First-principles data

- Ta4SeS [P4mm]: vdW-DF-cx conventional cell volume 104.7 Å³, number of formula units Z 1